Simulation summary

1. ordered Ag2Sn0.5Si0.5S3 [Cm]: HSE volume of the conventional unit cell 553.0 Å³, number of atoms in the cell 24
2. MgPd2Sn [Fm-3m]: HSE volume of the conventional unit cell 267.4 Å³, number of atoms in the cell 16, volume per atom 16.71 Å³
3. Zn3AlAs3 [I-4m2]: r²SCAN+rVV10 volume of the conventional unit cell (Z = 16) 2328 Å³
4. Ta2PtAl3 [P63/mmc]: PET-OMat-S (machine-learned potential) volume of the conventional unit cell 187.0 Å³, number of formula units Z 2
5. Ir2AlSi [Fm-3m]: TM volume of the conventional unit cell (16 atoms) 211.4 Å³, volume per atom 13.21 Å³
6. SnTiO2 [R-3m]: SevenNet-l3i5 (machine-learned potential) volume of the conventional unit cell (hexagonal axes) 204.2 Å³, number of atoms in the cell 12, volume per atom 17.01 Å³
7. Sc3SnO [Pm-3m]: SCAN volume of the conventional unit cell (Z = 1) 87.27 Å³
8. Rb3Mn2F9 [Cm]: r²SCAN+U+rVV10 volume of the conventional unit cell (28 atoms) 450.2 Å³
9. zinc diarsenide [I4122]: PBEsol+D3 volume of the conventional unit cell 242.3 Å³, number of formula units Z 4
10. Sc2AlN3 [C2/c]: PET-OMat-S+D3(BJ) (machine-learned potential) volume of the conventional unit cell 248.1 Å³, number of atoms in the cell 24, volume per atom 10.34 Å³
11. berthierite (FeSb2S4): PBE+D3 volume of the conventional unit cell 532.3 Å³, number of atoms in the cell 28, volume per atom 19.01 Å³
12. Zr2RuCd [Fm-3m]: r²SCAN volume of the conventional unit cell (Z = 4) 309.6 Å³, volume per atom 19.35 Å³
13. RbTaO3 [R3m]: DFT-LDA volume of the conventional unit cell (hexagonal axes) 190.7 Å³, number of atoms in the cell 15
14. SrLaNS [R3m]: r²SCANh volume of the conventional unit cell (hexagonal axes, 12 atoms) 269.4 Å³, volume per atom 22.45 Å³
15. LiNiF3 [R3c]: r²SCAN+U volume of the conventional unit cell (hexagonal axes, 30 atoms) 301.2 Å³
16. BaRaCaTeO6 [F-43m]: r²SCAN+D3(BJ) volume of the conventional unit cell 599.8 Å³, number of atoms in the cell 40